DFT results

Compound & Space group & System & Method & Result \\
\hline
TmRhSn & P-62m & (11-21) surface, ending in Rh over Sn & DFT (r2SCAN) & work function 4.28 eV \\
Pm-3m HfRu(110) on P63/mmc C(0001) & - & - & r2SCAN+rVV10 & work of separation 0.87 J/m²; shortest distance across 2.33 Å; contact potential 0.22 eV \\